compound & space group & case & theory & remark & result \\
\hline
Ag₂BaSiSe₃S & P1 & - & r2SCAN and r2SCAN+rVV10 & - & largest Pockels coefficient 4.17 pm/V; largest n3r 67.2 pm/V; largest n3r over the permittivity along the field 5.51 pm/V \\
amorphous O₆₀Sc₄₀ & - & Li interstitial defect & HSE06 hybrid DFT & this method missed its lab check; a learned potential made the glass; only 2 of 6 sites gave a value & standard deviation over sites of the vertical level above valence band (charge 0 to +1) 0.00 eV \\
Cmcm ZrSi2(010) on P-1 CaGe2O5(010) & - & - & r2SCAN+rVV10 & this method failed a lab check: work of separation & work of separation 1.71 J/m² \\
CrP₂S₇ & C2 & - & r2SCAN+rVV10 & - & exfoliation energy 10.6 meV/Å²; exfoliation energy 42 meV/atom; exfoliation energy from a better stacking 12.7 meV/Å²; layer states at Fermi level 0.32 per eV per atom \\